r²SCAN gives Sc4AgAu2Ga (space group R-3m, No. 166) a mean Bader basin volume (Sc) of 11.5 Å³, a mean Bader basin volume (Ag) of 24.6 Å³, a mean Bader basin volume (Au) of 29.8 Å³ and a mean Bader basin volume (Ga) of 24.8 Å³. r²SCAN gives Pt2TlSn (space group Pmmn, No. 59) a mean Bader basin volume (Pt) of 22.2 Å³, a mean Bader basin volume (Tl) of 22.0 Å³ and a mean Bader basin volume (Sn) of 17.7 Å³. r2SCAN+rVV10 predicts that GaSb2Te2Cl4 (space group P-1, No. 2) has a mean Bader basin volume (Ga) of 10.6 Å³, a mean Bader basin volume (Sb) of 29.5 Å³, a mean Bader basin volume (Te) of 37.0 Å³ and a mean Bader basin volume (Cl) of 31.8 Å³. r²SCAN gives Y2AgAu (space group P4/mmm, No. 123) a mean Bader basin volume (Y) of 16.4 Å³, a mean Bader basin volume (Ag) of 29.7 Å³ and a mean Bader basin volume (Au) of 31.2 Å³.